{"compound": "Sr2Pt7Al12", "space_group": "P-6", "method": "r²SCAN", "Drude plasma energy ħΩ_p [eV]": 3.59, "rms electron group velocity at E_F [×10⁵ m/s]": 4.92, "resistivity–mean free path product (ρλ) [×10⁻¹⁶ Ω m²]": 20.4, "lowest Drude plasma frequency [eV]": 2.37, "largest principal plasma frequency [eV]": 5.25, "best-axis ρλ [×10⁻¹⁶ Ω m²]": 10.8}
{"compound": "RhPtAuIn", "space_group": "Pmmm", "method": "r²SCAN", "Drude plasma energy ħΩ_p [eV]": 5.04, "rms electron group velocity at E_F [×10⁵ m/s]": 4.41, "resistivity–mean free path product (ρλ) [×10⁻¹⁶ Ω m²]": 10.0, "lowest Drude plasma frequency [eV]": 4.51, "largest principal plasma frequency [eV]": 5.42, "best-axis ρλ [×10⁻¹⁶ Ω m²]": 9.12}